{"compound": "Ta5TiC6", "space_group": "C2/m", "method": "GGA-PBEsol", "unit cell volume (Z = 2) [Å³]": 259.5}
{"compound": "SiGe", "space_group": "Cm", "method": "SCAN", "unit cell volume [Å³]": 255.9, "number of atoms in the cell": 12}
{"compound": "MgSe", "space_group": "No. 136", "method": "HSE", "unit cell volume (Z = 4) [Å³]": 219.3}
{"compound": "Y2Pt4P3", "space_group": "No. 119", "method": "r²SCAN", "unit cell volume (Z = 2) [Å³]": 318.4}